Simulation summary

tin monophosphide (P-3) was studied in r2SCAN, where its volume of the unit cell (16 atoms) equals 423.8 Å³ and its volume per atom equals 26.49 Å³.
Sc2IrNi3 (R-3m) was studied in LDA, where its volume of the unit cell (hexagonal axes, 18 atoms) equals 244.5 Å³.
Within PBE, GaIn3PAs3 (Amm2) is found to have a volume of the unit cell of 437.2 Å³, a number of formula units Z of 2 and a volume per atom of 27.32 Å³.
BaSbSe2F (P4/nmm) was studied in r2SCAN+rVV10, where its volume of the unit cell equals 258.4 Å³, its number of formula units Z equals 2 and its volume per atom equals 25.84 Å³.
Within LDA, SrMg2As2 (P-3m1) is found to have a volume of the unit cell of 119.0 Å³, a number of atoms in the cell of 5 and a volume per atom of 23.80 Å³.
SrAg2GeSi (Fmm2) was studied in r2SCAN+rVV10, where its volume of the unit cell (20 atoms) equals 410.2 Å³.
YCuGa5 (P4/mmm) was studied in r2SCAN, where its volume of the unit cell equals 125.2 Å³ and its number of atoms in the cell equals 7.
Within HSE06, Zr3IrRhNiAl3 (P-6) is found to have a volume of the unit cell (9 atoms) of 149.9 Å³.
Cs2SrCdBr6 (Fm-3m) was studied in HSE06, where its volume of the unit cell equals 1540 Å³ and its number of formula units Z equals 4.
Ni3Sb (P63/mmc) was studied in HSEsol, where its volume of the unit cell equals 96.64 Å³, its number of atoms in the cell equals 8 and its volume per atom equals 12.08 Å³.
Within r2SCAN+rVV10, Tl2OsBr4F2 (C2/m) is found to have a volume of the unit cell of 455.4 Å³, a number of atoms in the cell of 18 and a volume per atom of 25.30 Å³.
Within r2SCAN+rVV10, K5YZr3Se8 (P3m1) is found to have a volume of the unit cell of 473.6 Å³, a number of formula units Z of 1 and a volume per atom of 27.86 Å³.
Within PET-OMat-S (machine-learned potential), Hf2TaNb2C5 (C2/m) is found to have a volume of the unit cell (Z = 2) of 235.5 Å³.
In3Al2P3Sb2 (Cm) was studied in PET-OMat-S (machine-learned potential), where its volume of the unit cell equals 555.0 Å³ and its number of formula units Z equals 2.
δ-aluminum oxyhydroxide (Pmn21) was studied in r2SCAN0, where its volume of the unit cell equals 55.44 Å³ and its number of atoms in the cell equals 8.
KN2 (I4/mmm) was studied in r2SCAN, where its volume of the unit cell equals 110.8 Å³ and its number of formula units Z equals 2.
Within r2SCAN, Co3Pd5 (P4/mmm) is found to have a volume of the unit cell (8 atoms) of 109.0 Å³ and a volume per atom of 13.62 Å³.
TaWMo3 (I4mm) was studied in MS1, where its volume of the unit cell equals 159.5 Å³ and its number of formula units Z equals 2.
Within PET-MAD-S 1.6 (machine-learned potential), BiTlF6 (R-3) (remark: doubtful: it relaxed to a cell whose proportions differ from the given one's by over 8%) is found to have a volume of the unit cell (hexagonal axes) of 403.3 Å³, a number of formula units Z of 3 and a volume per atom of 16.81 Å³.
Within r2SCAN, Mn4Ni3Cu3Al2 (P-6m2) is found to have a volume of the unit cell (12 atoms) of 154.1 Å³.
CCl2F3I (Cmce) was studied in r2SCAN+D3(BJ), where its volume of the unit cell equals 1177 Å³, its number of formula units Z equals 8 and its volume per atom equals 21.02 Å³.
Within PBEsol, NaLiBe2P2 (P-3m1) is found to have a volume of the unit cell of 90.84 Å³, a number of formula units Z of 1 and a volume per atom of 15.14 Å³.
Within PBE, Ta2Mo2CN3 (C2/m) is found to have a volume of the unit cell (Z = 2) of 166.6 Å³ and a volume per atom of 10.41 Å³.
CdHgTe2 (R3m) was studied in Stillinger-Weber (force field), where its volume of the unit cell (hexagonal axes) equals 406.1 Å³, its number of formula units Z equals 3 and its volume per atom equals 33.84 Å³.